According to DFT (r2SCAN), Ca5PtGa2 (I4/mcm, no. 140) has a unit-cell volume of 873.9 Å³ and a number of atoms in the cell of 32.

According to r²SCAN+U, Tl3MnO4 (P63) has a volume of the conventional unit cell (Z = 2) of 335.2 Å³ and a volume per atom of 20.95 Å³.

According to DFT (r2SCAN), Ag2Ir5 (I4/mmm, no. 139) has a cell volume V of 210.2 Å³, a number of atoms in the cell of 14 and a volume per atom of 15.01 Å³.

According to DFT (r2SCAN), CO2 (carbon dioxide) (Cc, no. 9) has a cell volume of 189.4 Å³ and a number of formula units Z of 8.

At the MACE-MPA-0 (machine-learned potential) level, TaNb3Ti2C6 (C2/m) shows a cell volume V (24 atoms) of 263.1 Å³.

At the r²SCAN+rVV10 level, CsLiHgS2 (Cmme, no. 67) shows a unit cell volume (Z = 4) of 537.4 Å³.

According to DFT-PBEsol, LaScAl2O6 (P4/mmm) has a volume of the unit cell (10 atoms) of 101.5 Å³ and a volume per atom of 10.15 Å³.

At the DFT (r2SCAN) level, Cs2NaSbCl6 double perovskite (Fm-3m) shows a unit cell volume (Z = 4) of 1248 Å³.

According to revTPSS, InAlO3 (Pm-3m) has a cell volume (Z = 1) of 49.92 Å³.

According to PET-MAD-S 1.6 (machine-learned potential), InGaSe3 (Cm) (remark: doubtful: it relaxed to a cell whose proportions differ from the given one's by over 8%) has a conventional cell volume (Z = 4) of 511.3 Å³.

At the DFT (r2SCAN) level, KAu (potassium auride) (Pm-3m, no. 221) shows a cell volume V (Z = 1) of 60.48 Å³.

At the BLYP level, La2PbSnO6 (R-3) shows a unit-cell volume (hexagonal axes) of 528.1 Å³ and a number of formula units Z of 3.

At the MACE-MPA-0 (machine-learned potential) level, In2GaAlO6 (Cm, no. 8) shows a cell volume V of 245.2 Å³ and a number of formula units Z of 2.

At the DFT-PBEsol level, Y3Ni2Si2 (Immm) shows a conventional cell volume (Z = 2) of 273.1 Å³.

According to SevenNet-0 (machine-learned potential), Rb3KThSe4 (P1, no. 1) has a volume of the unit cell of 725.6 Å³ and a number of atoms in the cell of 18.

At the DFT-PBEsol level, B2 CoAl (Pm-3m) shows a conventional cell volume (Z = 1) of 22.49 Å³.

According to DFT-PBEsol, HfZrTi2As2 (Cmmm) has a volume of the unit cell of 408.3 Å³ and a number of atoms in the cell of 24.

At the r²SCAN+rVV10 level, LaOI (Imm2) shows a conventional cell volume of 1161 Å³ and a number of atoms in the cell of 42.

According to PET-OMat-S (machine-learned potential), Ba5Ga5Sn (P-6m2) has a conventional cell volume of 352.2 Å³, a number of formula units Z of 1 and a volume per atom of 32.02 Å³.

At the r²SCAN+rVV10 level, Sr2BiSbS5 (Cmc21, no. 36) shows a cell volume V of 928.4 Å³ and a number of formula units Z of 4.

According to MACE-MPA-0 (machine-learned potential), Ti7C2N5 (C2/m, no. 12) has a volume of the conventional unit cell of 272.4 Å³ and a number of formula units Z of 2.

According to r²SCAN+U, NaLi2MnAl3O7 (R3m, no. 160) has a cell volume (hexagonal axes, 42 atoms) of 376.3 Å³.

At the DFT (r2SCAN) level, Cu4MnTe2Se2 (C2, no. 5) shows a cell volume V (18 atoms) of 383.8 Å³.

According to rev-vdW-DF2, Ta2IrAl3 (P63/mmc, no. 194) has a unit cell volume of 184.0 Å³, a number of formula units Z of 2 and a volume per atom of 15.33 Å³.

At the DFT (r2SCAN) level, TiAs2O7 (titanium pyroarsenate) (C2, no. 5) shows a cell volume (Z = 2) of 253.8 Å³.

According to DFT-PBEsol, AlN (aluminium nitride) (P63/mmc, no. 194) has a conventional cell volume (Z = 2) of 33.81 Å³.

According to DFT (r2SCAN), NiAsP (P213, no. 198) has a volume of the conventional unit cell (Z = 4) of 175.2 Å³ and a volume per atom of 14.60 Å³.

According to MEAM (force field), L10 MnNi (P4/mmm) has a cell volume V of 23.39 Å³ and a number of atoms in the cell of 2.

According to DFT-PBE, Co4GeSi3 (Pm, no. 6) has a cell volume of 96.88 Å³ and a number of atoms in the cell of 8.

At the MACE-MPA-0 (machine-learned potential) level, LuTiSO6 (P312, no. 149) shows a volume of the unit cell of 97.11 Å³ and a number of atoms in the cell of 9.

At the r²SCAN+rVV10 level, LaZnSi (P-6m2, no. 187) shows a cell volume of 67.20 Å³ and a number of formula units Z of 1.

At the DFT-PBE level, In2PAs (R3m, no. 160) shows a cell volume V (hexagonal axes) of 336.1 Å³ and a number of formula units Z of 3.